Calculated properties

[r2SCAN meta-GGA] La2Y4Sn3O2 (space group I4/mmm, #139): energy above the convex hull = 48 meV per atom, cohesive energy of the solid = 5.36 eV per atom, D(E_F) = 0.44 per eV per atom, bare Sommerfeld coefficient = 11.3 mJ/(mol K²), volumetric mass density = 5.99 g cm⁻³, E_form (SOC) = -1.746 eV per atom
[r2SCAN meta-GGA] CaMg14Sn (space group Amm2, #38): energy above the convex hull = 84 meV per atom, cohesive energy of the solid = 1.87 eV per atom, D(E_F) = 0.42 per eV per atom, bare Sommerfeld coefficient = 16.0 mJ/(mol K²), volumetric mass density = 2.20 g cm⁻³, E_form (SOC) = -0.037 eV per atom
[r2SCAN+rVV10] Ba3Zn2As4 (space group C2/m, #12): energy above the convex hull = 3 meV per atom, cohesive energy of the solid = 3.54 eV per atom, D(E_F) = 0.09 per eV per atom, bare Sommerfeld coefficient = 1.89 mJ/(mol K²), volumetric mass density = 5.62 g cm⁻³
[r2SCAN meta-GGA] YSc2ZrS4 (space group P2/m, #10): energy above the convex hull = 94 meV per atom, cohesive energy of the solid = 5.71 eV per atom, D(E_F) = 0.53 per eV per atom, bare Sommerfeld coefficient = 10.00 mJ/(mol K²), volumetric mass density = 4.46 g cm⁻³
[r2SCAN meta-GGA] La10NiSi5 (space group Fmm2, #42): energy above the convex hull = 8 meV per atom, cohesive energy of the solid = 4.80 eV per atom, D(E_F) = 0.65 per eV per atom, bare Sommerfeld coefficient = 24.5 mJ/(mol K²), volumetric mass density = 5.85 g cm⁻³
[r2SCAN meta-GGA] Y11Zn4Al9 (space group Cmmm): energy above the convex hull = 50 meV per atom, cohesive energy of the solid = 3.90 eV per atom, D(E_F) = 0.50 per eV per atom, bare Sommerfeld coefficient = 28.3 mJ/(mol K²), volumetric mass density = 4.55 g cm⁻³
[r2SCAN meta-GGA] SrPt6Au6 (space group Immm): energy above the convex hull = 40 meV per atom, cohesive energy of the solid = 4.58 eV per atom, D(E_F) = 0.50 per eV per atom, bare Sommerfeld coefficient = 15.5 mJ/(mol K²), volumetric mass density = 17.18 g cm⁻³, E_form (SOC) = -0.228 eV per atom
[r2SCAN meta-GGA] RhIr2O6 (space group P321, #150): energy above the convex hull = 93 meV per atom, cohesive energy of the solid = 4.96 eV per atom, D(E_F) = 0.48 per eV per atom, bare Sommerfeld coefficient = 10.17 mJ/(mol K²), volumetric mass density = 10.38 g cm⁻³, E_form (SOC) = -0.905 eV per atom
[r2SCAN meta-GGA] DyMo6S8 (space group R-3, #148): energy above the convex hull = 0.0 meV per atom, D(E_F) = 0.37 per eV per atom, bare Sommerfeld coefficient = 13.2 mJ/(mol K²), volumetric mass density = 6.07 g cm⁻³
[r2SCAN meta-GGA] Mg4AuBi (space group P4/mmm, #123): energy above the convex hull = 19 meV per atom, cohesive energy of the solid = 2.48 eV per atom, D(E_F) = 0.32 per eV per atom, bare Sommerfeld coefficient = 4.50 mJ/(mol K²), volumetric mass density = 5.69 g cm⁻³, E_form (SOC) = -0.389 eV per atom
[r2SCAN meta-GGA] V2WP3 (space group Pmc21, #26): energy above the convex hull = 97 meV per atom, cohesive energy of the solid = 5.26 eV per atom, D(E_F) = 0.43 per eV per atom, bare Sommerfeld coefficient = 6.12 mJ/(mol K²), volumetric mass density = 7.64 g cm⁻³, E_form (SOC) = -0.670 eV per atom
[r2SCAN meta-GGA] ScRh4Al3 (space group P4/mmm, #123): energy above the convex hull = 0.0 meV per atom, cohesive energy of the solid = 5.73 eV per atom, D(E_F) = 0.23 per eV per atom, bare Sommerfeld coefficient = 4.32 mJ/(mol K²), volumetric mass density = 7.98 g cm⁻³
[r2SCAN meta-GGA] Y2Cu5Zn12 (space group R-3m, #166): energy above the convex hull = 5 meV per atom, cohesive energy of the solid = 2.67 eV per atom, D(E_F) = 0.36 per eV per atom, bare Sommerfeld coefficient = 16.1 mJ/(mol K²), volumetric mass density = 7.58 g cm⁻³
[r2SCAN meta-GGA] Y2WCoSi2C (space group Cm, #8): energy above the convex hull = 75 meV per atom, cohesive energy of the solid = 6.00 eV per atom, D(E_F) = 0.59 per eV per atom, bare Sommerfeld coefficient = 9.73 mJ/(mol K²), volumetric mass density = 7.02 g cm⁻³, E_form (SOC) = -0.578 eV per atom
[r2SCAN meta-GGA] SrPt2InGe (space group P4/nmm, #129): energy above the convex hull = 0.0 meV per atom, cohesive energy of the solid = 4.75 eV per atom, D(E_F) = 0.50 per eV per atom, bare Sommerfeld coefficient = 5.90 mJ/(mol K²), volumetric mass density = 10.41 g cm⁻³, E_form (SOC) = -0.832 eV per atom
[r2SCAN meta-GGA] Mg3PdAu12 (space group P4/mmm, #123): energy above the convex hull = 24 meV per atom, cohesive energy of the solid = 3.46 eV per atom, D(E_F) = 0.28 per eV per atom, bare Sommerfeld coefficient = 10.6 mJ/(mol K²), volumetric mass density = 15.38 g cm⁻³, E_form (SOC) = -0.328 eV per atom
[r2SCAN meta-GGA] LiPd2Pb (space group Fm-3m, #225): energy above the convex hull = 7 meV per atom, cohesive energy of the solid = 3.58 eV per atom, D(E_F) = 0.40 per eV per atom, bare Sommerfeld coefficient = 3.76 mJ/(mol K²), volumetric mass density = 10.66 g cm⁻³, E_form (SOC) = -0.413 eV per atom
[r2SCAN meta-GGA] Co5In (space group Cmmm, #65): energy above the convex hull = 138 meV per atom, cohesive energy of the solid = 4.20 eV per atom, D(E_F) = 0.85 per eV per atom, bare Sommerfeld coefficient = 12.06 mJ/(mol K²), volumetric mass density = 9.02 g cm⁻³
[r2SCAN meta-GGA] ZrTi6Pb4 (space group R-3m, #166): energy above the convex hull = 0.0 meV per atom, cohesive energy of the solid = 4.30 eV per atom, D(E_F) = 0.56 per eV per atom, bare Sommerfeld coefficient = 14.6 mJ/(mol K²), volumetric mass density = 8.96 g cm⁻³, E_form (SOC) = -0.217 eV per atom
[r2SCAN meta-GGA] Zr4Co3Ni (space group Pmm2, #25): energy above the convex hull = 78 meV per atom, cohesive energy of the solid = 5.47 eV per atom, D(E_F) = 0.77 per eV per atom, bare Sommerfeld coefficient = 14.48 mJ/(mol K²), volumetric mass density = 7.61 g cm⁻³
[r2SCAN+rVV10] Na3Ce2PaSe6 (space group C2/m): energy above the convex hull = 24 meV per atom, cohesive energy of the solid = 4.71 eV per atom, D(E_F) = 0.52 per eV per atom, bare Sommerfeld coefficient = 14.8 mJ/(mol K²), volumetric mass density = 5.41 g cm⁻³, E_form (SOC) = -1.782 eV per atom
[r2SCAN meta-GGA] CrPd3 (space group I4/mmm, #139): energy above the convex hull = 7 meV per atom, cohesive energy of the solid = 4.10 eV per atom, D(E_F) = 1.27 per eV per atom, bare Sommerfeld coefficient = 11.96 mJ/(mol K²), volumetric mass density = 10.45 g cm⁻³
[r2SCAN+rVV10] LaMgSb2 (space group P4/nmm, #129): energy above the convex hull = 62 meV per atom, cohesive energy of the solid = 3.83 eV per atom, D(E_F) = 0.35 per eV per atom, bare Sommerfeld coefficient = 3.32 mJ/(mol K²), volumetric mass density = 6.05 g cm⁻³, E_form (SOC) = -0.923 eV per atom
[r2SCAN meta-GGA] YbPdCu4 (space group F-43m, #216): energy above the convex hull = 14 meV per atom, cohesive energy of the solid = 3.91 eV per atom, D(E_F) = 0.46 per eV per atom, bare Sommerfeld coefficient = 6.48 mJ/(mol K²), volumetric mass density = 10.38 g cm⁻³, E_form (SOC) = -0.313 eV per atom [measured: Sommerfeld coefficient = 199.8 mJ/(mol K²)]